| Formula | Space group | Functional | Result |
|---|---|---|---|
| sodium lead palladium oxide NaPbPdO₄ | C2/c | DFT-r2SCAN | cell volume 395.6 Å³; number of atoms in the cell 28 |
| Hg₃ZnS₃Se | Pm | DFT-PBEsol | cell volume 197.2 Å³; number of formula units Z 1; volume per atom 24.65 Å³ |
| niobium vanadium oxide Nb₂VO₃ | P4/mmm | r2SCAN+U | cell volume 71.82 Å³; number of formula units Z 1; volume per atom 11.97 Å³ |
| LaZnSi | P4/nmm | DFT-HSE06 | cell volume (Z = 2) 139.6 Å³; volume per atom 23.26 Å³ |
| Zr₂GeO₆ | I4₁/a | DFT-r2SCAN | cell volume 779.0 Å³; number of atoms in the cell 72; volume per atom 10.82 Å³ |
| ordered Sc₀.₂Al₀.₈N | Immm | DFT-r2SCAN | cell volume 178.6 Å³; number of atoms in the cell 20 |
| RbTaF6 | Fm-3m | SevenNet-l3i5 (machine-learned potential) | cell volume (Z = 4) 858.1 Å³ |
| NaAgI2 | R-3m | DFT-r2SCAN | cell volume (hexagonal axes) 374.2 Å³; number of atoms in the cell 12 |
| ordered Sn₀.₁Si₀.₉ | Imm2 | GFN1-xTB (tight binding) | cell volume (20 atoms) 454.9 Å³; volume per atom 22.74 Å³ |
| indium chromium fluoride In₂CrF₆ | P1̄ | r2SCAN+U | cell volume (9 atoms) 137.2 Å³ |
| intermetallic Ca₃Pd₂Al₉ | Immm | r2SCAN+rVV10 | cell volume (Z = 2) 535.4 Å³ |
| intermetallic PdNi₅ | P6̄m2 | MACE-MPA-0 (machine-learned potential) | cell volume 70.97 Å³; number of atoms in the cell 6; volume per atom 11.83 Å³ |
| intermetallic AgCuIn₄ | P4/mmm | SevenNet-l3i5 (machine-learned potential) | cell volume (Z = 1) 142.6 Å³ |
| magnesium beryllium tin arsenide MgBeSn₂As₄ | I4̄ | mBEEF | cell volume (Z = 2) 397.0 Å³ |
| CsTi3Bi5 | P6/mmm | r2SCAN+rVV10 | cell volume (Z = 1) 273.1 Å³; volume per atom 30.34 Å³ |
| In₆As₅N | P31m | DFT-r2SCAN | cell volume 310.0 Å³; number of atoms in the cell 12 |
| zircon-type ZrSiO₄ | - | DFT (LDA) | cell volume 255.9 Å³; number of atoms in the cell 24 |
| In₂Ge₃Te₃O₁₈ | P3̄c1 | DFT-r2SCAN | cell volume 615.2 Å³; number of formula units Z 2; volume per atom 11.83 Å³ |
| cadmium mercury vanadium oxide CdHgV₂O₆ | P1 | PET-OMat-S (machine-learned potential) | cell volume 195.2 Å³; number of formula units Z 1 |
| LaAlO3 | Imma | DFT-PBEsol | cell volume (Z = 4) 215.8 Å³ |
| indium scandium oxide InScO₃ | C2/m | SevenNet-l3i5 (machine-learned potential) | cell volume (Z = 4) 261.2 Å³ |
| V₃O₅F | Pmn2₁ | r2SCAN+U | cell volume 184.5 Å³; number of atoms in the cell 18 |
| GeSi₅C₅Sn | Pm | PBE+D3(BJ) | cell volume (12 atoms) 148.5 Å³ |
| CaHgTi2O6 | P42212 | DFT-r2SCAN | cell volume 453.2 Å³; number of formula units Z 4 |
| Ta2Mo3 | I4/mmm | r2SCAN+SOC | cell volume (10 atoms) 164.2 Å³ |
| Hf3Zr3CoIn2 | P-62m | BEEF-vdW | cell volume (Z = 1) 192.2 Å³ |
| intermetallic Ba₃NiAgHg₉ | Pmm2 | DFT-PBE | cell volume (28 atoms) 800.0 Å³ |
| MgScIrGe | F-43m | PET-OMat-S (machine-learned potential) | cell volume (Z = 4) 261.7 Å³ |
| 3C-SiC | F-43m | rSCAN | cell volume (8 atoms) 82.77 Å³ |
| CuInO2 | R3m | DFT-PBE | cell volume (hexagonal axes) 171.3 Å³; number of formula units Z 3 |
| aluminum gallium nitride Al₅GaN₆ | P31m | DFT-r2SCAN | cell volume (12 atoms) 126.8 Å³ |
| Zr₇O₈N₄ | P1̄ | DFT-r2SCAN | cell volume (Z = 1) 234.1 Å³ |